HfTiMoCu (No. 216) by PET-OMat-S (machine-learned potential) -> volume of the unit cell (Z = 4) 262.5 Å³
BaSrAs2O6 (Cm) by MACE-MPA-0 (machine-learned potential) -> unit cell volume 322.9 Å³, number of formula units Z 2
V₉O₂₂ (No. 11) by r2SCAN -> cell volume V (62 atoms) 759.5 Å³, volume per atom 12.25 Å³
MgCdInBi (No. 47) by SevenNet-0 (machine-learned potential) -> unit cell volume (Z = 1) 107.3 Å³, volume per atom 26.82 Å³
Mn6Sn2C3 (P42/m) by r2SCAN -> unit cell volume (22 atoms) 287.5 Å³
MnPtBr₆ (No. 148) by HSE06 -> conventional cell volume (hexagonal axes, 24 atoms) 645.5 Å³
Mg₂Y (No. 139) by r2SCAN -> volume of the unit cell (Z = 2) 155.6 Å³
PdAu6 (R-3m) by EAM (force field) -> unit cell volume (hexagonal axes, Z = 3) 355.1 Å³, volume per atom 16.91 Å³
Cd₂TiO₄ (No. 12) by r2SCAN+rVV10 -> volume of the unit cell (14 atoms) 165.7 Å³
Nb₂Ta₃Mo₄ (No. 164) by MACE-MPA-0 (machine-learned potential) -> unit cell volume 152.8 Å³, number of formula units Z 1, volume per atom 16.97 Å³
LiMgCu₁₂Al₂ (No. 44) by PET-OMat-S (machine-learned potential) -> cell volume V (32 atoms) 399.4 Å³
ScNiAl (No. 189) by r2SCAN -> cell volume (9 atoms) 141.7 Å³
Ca₄Pd₇Ge₆ (No. 139) by r2SCAN -> unit cell volume 653.5 Å³, number of formula units Z 2
Na₄BaSr₃As₄ (No. 215) by r2SCAN -> volume of the unit cell 384.5 Å³, number of formula units Z 1
In₂GaAlO₆ (No. 146) by SevenNet-0 (machine-learned potential) -> volume of the unit cell (hexagonal axes) 331.9 Å³, number of formula units Z 3, volume per atom 11.06 Å³
NaAg₃HfSe₄ (No. 215) by SCAN -> cell volume 245.6 Å³, number of formula units Z 1, volume per atom 27.29 Å³